Simulation summary

Ba2CuAgO3 (Cm, No. 8) by DFT (r2SCAN) → highest Gamma-point phonon wavenumber of the calculated cell 683.1 1/cm, energy relative to the composition-weighted average of Ba2Cu2O3 and Ba2Ag2O3 in their C2/m forms 6.740 meV atom⁻¹
I2Cl (P1, No. 1) by PBEsol+D3(BJ) → highest Gamma-point phonon wavenumber of the calculated cell 305.0 1/cm
FePtNi2 (F222, No. 22) by EAM (force field) → highest Gamma-point phonon wavenumber of the calculated cell 280.3 1/cm
ordered Si0.5Ge0.5O2 (I-4, No. 82) by DFT (PBEsol) → highest Gamma-point phonon wavenumber of the calculated cell 1072 1/cm, energy relative to the composition-weighted average of SiO2 and GeO2 in their I-42d forms 12.08 meV atom⁻¹
In2GaAlSb3As (P1, No. 1) by hybrid DFT (HSE06) → highest Gamma-point phonon wavenumber of the calculated cell 329.7 1/cm, energy relative to the composition-weighted average of In2GaAlAs4 and In2GaAlSb4 in their I-4 forms 13.04 meV atom⁻¹